DFT results

DFT-r2SCAN run on RhSi3P3 (P21, monoclinic) finished: bulk over shear modulus = 1.43, longitudinal sound speed = 7.97 km/s, transverse sound speed = 4.79 km/s, mean sound speed = 5.30 km/s, Debye temperature = 619 K, minimum lattice thermal conductivity = 1.5 W/(m K)
DFT-r2SCAN run on Cu2InGaS4 (I-4), (110) surface, ending in S over CuGa, from the bulk band edges finished: surface electron affinity = 4.53 eV